Computed values

When intermetallic CaAgZn2Ga2 (space group P-3m1) is calculated with r²SCAN, the CIELAB lightness is 83, the CIELAB a* is -1, the colour coordinate b* is 5 and the chroma in the CIE L*a*b* colour space is 5. We ran HSE06 with spin–orbit coupling on n-type conduction in AuI (gold(I) iodide) (space group P4_2/ncm) and found that its Seebeck coefficient S at T = 600 K and doping concentration 1e+18 cm⁻³ is -670 uV/K, its Seebeck coefficient S at T = 600 K and doping concentration 1e+19 cm⁻³ is -472 uV/K, its Seebeck coefficient S at T = 600 K and doping concentration 1e+20 cm⁻³ is -278 uV/K and its Seebeck coefficient S at T = 600 K and doping concentration 1e+21 cm⁻³ is -112 uV/K. We ran r2SCAN+rVV10 on ZrNCl/MoS2 bilayer and found that its E_b is 14.72 meV Å⁻², its vdW gap width is 3.336 Å and its interface dipole Δ is -0.088 eV. We ran r2SCAN with spin–orbit coupling on intermetallic CrNiRhPt (space group Pmmm) and found that its orbital magnetic moment of rhodium with spins along c is 0.054 Bohr magnetons and its orbital magnetic moment of platinum with spins along c is 0.084 Bohr magnetons. When the barium hafnium iridium oxide Ba2HfIrO6 (space group Fm-3m) is calculated with r²SCAN, the magnetic moment is 0.10 μB per atom. When substitutional nickel on the magnesium site (Ni_Mg) in wurtzite magnesium telluride is calculated with r2SCAN+rVV10 with HSE06 band edges, the zero-phonon line (ZPL) for hole capture at q = -1 is 2.01 eV, the E_rel (h⁺ capture at q = -1) is 0.20 eV, the mean phonon energy E_ph for capture of a hole by the -1 charge state is 30 meV, the Huang–Rhys factor (lower bound) for hole capture in the -1 charge state is 6.7, the ΔE_b (classical, nonradiative hole capture, q = -1) is 4.12 eV and the emission peak energy for radiative hole capture in charge state -1 is 1.81 eV. We ran AM05 on In6Se5 (space group C2/m) (remark: doubtful: it includes the strain energy of another functional's geometry) and found that its formation enthalpy is -0.34 eV per atom. We ran RPBE on intermetallic RaIrAl4 (space group Pmma) (compare: mixture) and found that its GGA-RPBE atomic volume is 23.26 Å³ per atom and its E_form (GGA-RPBE) is -0.458 eV per atom. We ran r²SCAN on the (110) facet of tantalum nickel sulfide Ta2Ni3S8 (space group Pbam) (outermost layer Ni, subsurface S, S and Ta) and found that its theoretical surface bandgap E_g is 0.57 eV. We ran r2SCAN+rVV10 on Tl2HfI5Cl (space group I4mm) and found that its effective mass of electrons in the (001) plane is 0.72 mₑ and its electron m* (∥ c) is 4.6 mₑ. We ran r²SCAN on monoclinic rhenium dioxide and found that its d(log moment)/d(log volume) is 2.58 and its hydrostatic bulk modulus is 225 GPa. When TlFe2Br6Cl2 (space group P-3) is calculated with r2SCAN+U+rVV10, the formation enthalpy is -0.67 eV per atom. We ran r²SCAN on the potassium lutetium vanadium oxide K3LuV2O8 (space group P2_1/m) and found that its theoretical band-gap energy is 3.96 eV. When CsLiTe (space group P4/nmm) is calculated with rSCAN, the CBM effective mass is 0.70 mₑ. When intermetallic AgIn5 (space group Cmmm) is calculated with r²SCAN, the small-sphere absorption in water over the 400–700 nm range is 4.2 μm²/μm³ and the small-sphere absorption in water over the 700–1350 nm range is 1.1 μm²/μm³. When C26H32Cl2MnN4O2 (space group P-1) is calculated with r2SCAN+rVV10, the average atomic basin volume of nitrogen from Bader analysis is 13.8 Å³, the average atomic basin volume of hydrogen from Bader analysis is 5.2 Å³, the average atomic basin volume of manganese from Bader analysis is 10.7 Å³, the average atomic basin volume of carbon from Bader analysis is 10.2 Å³, the average atomic basin volume of oxygen from Bader analysis is 17.1 Å³ and the average atomic basin volume of chlorine from Bader analysis is 35.1 Å³. When hole-type charge carriers in orthorhombic potassium thiocyanate is calculated with HSE06 with spin–orbit coupling, the Seebeck coefficient S at T = 600 K and doping concentration 1e+18 cm⁻³ is 707 uV/K, the Seebeck coefficient S at T = 600 K and doping concentration 1e+19 cm⁻³ is 509 uV/K, the Seebeck coefficient S at T = 600 K and doping concentration 1e+20 cm⁻³ is 312 uV/K and the Seebeck coefficient S at T = 600 K and doping concentration 1e+21 cm⁻³ is 126 uV/K. We ran r²SCAN on the 99Ru Mössbauer spectrum of intermetallic TiVRuSn (space group F-43m) and found that its Ru isomer shift δ (vs. Ru metal) is -0.42 mm/s and its Mössbauer quadrupole coupling of ruthenium is 0.00 mm/s. When TaNbWMn (space group P4mm) is calculated with r²SCAN, the ε″ (interband, 0.5 eV) is 26, the ε″ (interband, 0.75 eV) is 29, the ε″ (interband, 1 eV) is 41, the ε″ (interband, 1.25 eV) is 34, the ε″ (interband, 1.5 eV) is 29 and the ε″ (interband, 2 eV) is 26. When intermetallic Ca2Li3Ga (space group Cm) is calculated with PET-OMat-S (machine-learned potential), the lowest optical-branch frequency at the BZ center (negative for an imaginary mode) is 83.97 cm^-1. We ran HSE06 on TlIr(SO4)2 (space group P-3) and found that its theoretical band-gap energy is 4.33 eV. We ran r2SCAN+DMFT at 600 K with a fixed double counting on intermetallic MnRu (space group Pm-3m) (double counting: fixed, bands: r2scan, kelvin: 600) and found that its DMFT magnetic-ion character of the band-edge states (lesser of the two edge values, 0 if there is no gap or a broad band defines it) is 0.00 %. We ran PET-OMat-S (machine-learned potential) on Pd2SiGe2 (space group R3m) and found that its atomic volume is 21.2 Å³ per atom. When In7P6Sb (space group R3m) (+4.5% shear strain between [1-100] and [11-20]) is calculated with PET-OMAD-S (machine-learned potential), the lowest optical-branch frequency at the BZ center (negative for an imaginary mode) is 25.08 cm^-1.